DFT results

## KBa2MgMn4As5 (space group P4mm)
r2SCAN+rVV10 results
cell volume V: 614.9 Å³
number of formula units Z: 2

## tetragonal MgAg2SnTe4 (space group I-4)
HSE06 results
cell volume V (16 atoms): 540.3 Å³
volume per atom: 33.77 Å³

## tetragonal Mn2Rh2Sb (space group P4/nmm)
PBEsol results
cell volume V: 152.2 Å³
number of formula units Z: 2
volume per atom: 15.22 Å³

## L12 TiPd3
HISS results
cell volume V: 58.37 Å³
number of atoms in the cell: 4

## Pb2TeI2 (space group R-3m)
optB88-vdW results
cell volume V (hexagonal axes): 621.5 Å³
number of formula units Z: 3

## tetragonal RbK2OCl (space group P4/mbm)
r2SCAN-L results
cell volume V (Z = 2): 274.7 Å³

## VCoNiSi6 (space group I4mm)
MACE-MPA-0 (machine-learned potential) results
cell volume V (Z = 2): 249.6 Å³
volume per atom: 13.87 Å³

## rhombohedral Cu3VSeS3 (space group R3m)
LDA results
cell volume V (hexagonal axes, 24 atoms): 446.4 Å³

## triclinic La17Sc6RuO36 (space group P1)
r2SCAN results
cell volume V: 981.0 Å³
number of atoms in the cell: 60

## trigonal Mo3Rh2Pt (space group P3m1)
SevenNet-l3i5 (machine-learned potential) results
cell volume V: 91.55 Å³
number of formula units Z: 1

## tetragonal zinc aluminum telluride (space group P4/nbm)
MACE-MPA-0 (machine-learned potential) results
cell volume V: 416.2 Å³
number of atoms in the cell: 14

## wurtzite aluminum nitride
MS2 results
cell volume V: 41.48 Å³
number of atoms in the cell: 4
volume per atom: 10.37 Å³